Simulation summary

Compound; Symmetry; Functional; Result
tetragonal ordered Na₀.₅Li₂.₅P; P4/mmm; r2SCAN+rVV10; volume of the unit cell (8 atoms) 112.0 Å³
monoclinic AlGa₂Ca₂; C2/m; DFT (r2SCAN); volume of the unit cell (Z = 4) 467.0 Å³
SrCaN4; C2; vdW-DF3-opt1; volume of the unit cell (12 atoms) 164.1 Å³
trigonal Ac₂KTe₃; P3̄m1; DFT (r2SCAN); volume of the unit cell (Z = 1) 241.0 Å³